According to r2SCAN+rVV10, ZnSr2SbN (space group P21/m, monoclinic) (600 K) has a frequency below which phonons contribute 50% of κL in 100 nm grains of 56 cm⁻¹ and a frequency below which phonons contribute 90% of κL in 100 nm grains of 110 cm⁻¹.